First-principles data

With r2SCAN, we obtain for HgIn₄SnS₈ [R3m, rhombohedral] a N(E_F) with SOC of 0.24 per eV per atom. With r2SCAN+rVV10, we obtain for Mn5Te8 [P-3m1] a N(E_F) with SOC of 0.37 per eV per atom. With r2SCAN, we obtain for TmNi₄Au [F4̄3m, cubic] (remark: 4f levels left out) a N(E_F) with SOC of 0.86 per eV per atom. With r2SCAN, we obtain for Y2IrCuGa4 [Amm2] a N(E_F) with SOC of 0.35 per eV per atom. Calculations on IrAl₃ [P6₃/mmc, hexagonal] with r2SCAN yield a N(E_F) with SOC of 0.23 per eV per atom and an atomisation energy per atom including spin-orbit effects of 5.03 eV per atom. With r2SCAN, we obtain for alpha-PdSn₂ a N(E_F) with SOC of 0.35 per eV per atom. Calculations on CaHgSn [P6₃/mmc, hexagonal] with r2SCAN yield a N(E_F) with SOC of 0.17 per eV per atom. Calculations on MgPt₇Sb₂ [I4/mmm, tetragonal] with r2SCAN yield a N(E_F) with SOC of 0.46 per eV per atom. Calculations on BaIrSi₂ [R3̄m, rhombohedral] with r2SCAN yield a N(E_F) with SOC of 0.66 per eV per atom. Calculations on Hf₂Sn [Pnma, orthorhombic] with r2SCAN yield a N(E_F) with SOC of 0.65 per eV per atom. With r2SCAN+rVV10, we obtain for Cr₄TiTe₈ [P3̄m1, trigonal] a N(E_F) with SOC of 0.23 per eV per atom. With r2SCAN, we obtain for BaMg2PtIn [I4mm] a N(E_F) with SOC of 0.65 per eV per atom.